Calculated properties

r²SCAN+rVV10 run on Ba3In2O5Cl2 (space group I4/mmm, no. 139) finished: shallow-donor binding energy in the hydrogenic effective-mass approximation = 17.88 meV, aB* of a hydrogen-like donor = 19.4 Å, static relative permittivity εr screening a point charge = 20.8